Crystal & Symmetry & Method & Result \\
\hline
K₂GeBr₆ & No. 128 & PBE+D3(BJ) & cell volume V (18 atoms) 546.3 Å³ \\
Sr₅La₂Pd₁₇ & No. 164 & r2SCAN & cell volume V (24 atoms) 473.3 Å³ \\
Co2HfSi2 & I4/mmm & AM05 & cell volume V (Z = 2) 129.0 Å³; volume per atom 12.90 Å³ \\
VFeNi₂ & No. 123 & r2SCAN & cell volume V (4 atoms) 45.36 Å³ \\
ScMgMn₂Ge₂ & No. 99 & r2SCAN & cell volume V 104.0 Å³; number of formula units Z 1 \\
MgAu2Cl4 & C2/m & r2SCAN+rVV10 & cell volume V 317.5 Å³; number of formula units Z 2 \\
HfRhGa & No. 189 & PBE & cell volume V (9 atoms) 152.0 Å³; volume per atom 16.89 Å³ \\
Zr₂TiO₆ & No. 164 & PET-MAD-S 1.6+D3(BJ) (machine-learned potential) & cell volume V 92.73 Å³; number of formula units Z 1; volume per atom 10.30 Å³ \\
ZnNi3S4 & P-43m & PET-OMat-S (machine-learned potential) & cell volume V (Z = 1) 133.0 Å³ \\
K₅Mo₄Re₇O₃₁ & No. 38 & r2SCAN & cell volume V 1159 Å³; number of formula units Z 2; volume per atom 12.33 Å³ \\
FrRbK₂OCl₂ & No. 107 & HSE06 & cell volume V (Z = 2) 469.6 Å³ \\
Fe₄IrAl₅ & No. 123 & SevenNet-l3i5 (machine-learned potential) & cell volume V (Z = 1) 120.8 Å³ \\